DFT results

| formula | space group | functional | DMC cohesive energy [eV per atom] |
|---|---|---|---|
| Cs4(CN)I3 | R3m | diffusion Monte Carlo on cohesion (with LDA's fixed nodes) | 3.51 |